DFT results

crystal & space group & functional & remark & result \\
\hline
WNi₂Al & P6₃/mmc & GGA-PBEsol & - & conventional cell volume 101.6 Å³; number of atoms in the cell 8 \\
VPd₆Au₂ & C2/m & PET-OMat-S (machine-learned potential) & - & cell volume (Z = 2) 280.0 Å³ \\
GdZnAsO & P4/nmm & r²SCAN & - & unit-cell volume (8 atoms) 140.5 Å³ \\
Ba₄SrAu₂S₄O₄ & Immm & r²SCAN & - & unit cell volume 685.3 Å³; number of formula units Z 2 \\
BaPdSc₂O₆ & P2₁/c & r²SCAN & - & conventional cell volume 1100 Å³; number of atoms in the cell 80; volume per atom 13.75 Å³ \\
HfCrIr₆ & P4/mmm & SevenNet-l3i5 (machine-learned potential) & - & unit cell volume 118.1 Å³; number of formula units Z 1; volume per atom 14.76 Å³ \\
Hf7NbC2N2 & Pmm2 & GGA-PBEsol & - & cell volume V 182.7 Å³; number of formula units Z 1 \\
Cu3As & Pm-3m & HSEsol & - & conventional cell volume 93.02 Å³; number of atoms in the cell 4 \\
PbCuSeF & P4/nmm & HSE06 & - & cell volume (Z = 2) 148.8 Å³ \\
B2 ZrRu & Pm3̄m & revPBE & - & unit-cell volume (Z = 1) 35.48 Å³; volume per atom 17.74 Å³ \\
CoWMo6 & C2/m & HSE03 & not the ground state & volume of the conventional unit cell 242.0 Å³; number of atoms in the cell 16 \\
NiAgCu₂ & P2₁/m & GGA-PBEsol & - & volume of the unit cell 100.2 Å³; number of formula units Z 2; volume per atom 12.53 Å³ \\
Nowotny–Juza LiZnP & - & GGA-PBE & - & cell volume V (Z = 4) 189.4 Å³ \\
HfSi3C2Ge2 & Cm & LDA & - & conventional cell volume 229.2 Å³; number of formula units Z 2 \\
AlB2-type CaSi2 & P6/mmm & optPBE-vdW & - & unit cell volume (Z = 1) 62.41 Å³ \\
ZnSiO₃ & R3c & r²SCAN & - & cell volume V (hexagonal axes, Z = 6) 252.0 Å³; volume per atom 8.399 Å³ \\
Pb4GeSn3 & Cmm2 & HSE06 & - & unit cell volume 586.4 Å³; number of formula units Z 2; volume per atom 36.65 Å³ \\
HfZr₄Cu & P4/mmm & GGA-PBEsol & - & cell volume V 121.7 Å³; number of formula units Z 1; volume per atom 20.28 Å³ \\
simple cubic As & - & PET-MAD-S 1.6 (machine-learned potential) & - & unit cell volume 19.96 Å³; number of atoms in the cell 1 \\
Pt₄PdCu₄ & I4/mmm & r²SCAN & - & unit cell volume (18 atoms) 247.3 Å³; volume per atom 13.74 Å³ \\
Cs₂Y₂Hg₂SeS₅ & Amm2 & r²SCAN & - & conventional cell volume 712.6 Å³; number of formula units Z 2 \\
SrMgNiGa & R3m & HSE06 & - & cell volume V (hexagonal axes, Z = 3) 282.8 Å³ \\
Sr₂Ti₂Sb₂OF₂ & I4/mmm & PET-OMat-S (machine-learned potential) & - & unit-cell volume 364.3 Å³; number of formula units Z 2 \\
AuAg & R3̄m & PET-OMAD-S (machine-learned potential) & - & unit-cell volume (hexagonal axes, Z = 3) 100.5 Å³ \\
Ti₃Pd₃GeP₂ & P6̄2m & r²SCAN & - & unit-cell volume 132.6 Å³; number of formula units Z 1 \\
BaNiF4 & Cmc21 & GGA-PBE & - & unit cell volume (24 atoms) 370.7 Å³ \\
VNbO₄ & Cmmm & MACE-MPA-0 (machine-learned potential) & - & unit cell volume (Z = 2) 139.7 Å³ \\
VFe₂Hf & Fm3̄m & SevenNet-0 (machine-learned potential) & - & cell volume V 220.7 Å³; number of atoms in the cell 16 \\
Sr₈Cu₈ClF₃₁ & Cm & r2SCAN+U & - & conventional cell volume (Z = 2) 1378 Å³ \\
SrIn2O4 & Fd-3m & r2SCAN+rVV10 & - & unit-cell volume (Z = 8) 841.7 Å³; volume per atom 15.03 Å³ \\
Li2PbF6 & P-31m & HSE06 & - & unit cell volume (9 atoms) 103.0 Å³ \\
Sr2AgBr5 & C2/c & r2SCAN+rVV10 & - & unit cell volume (Z = 4) 937.0 Å³ \\